Computed values

Compound & Space group & System & Theory & Volume [Å³/atom] \\
\hline
Zr$_{3}$S$_{2}$Se$_{4}$ & P$\bar{3}$m1, trigonal & +1% isotropic strain within the (0001) plane & r2SCAN+D3(BJ) & 25.0 \\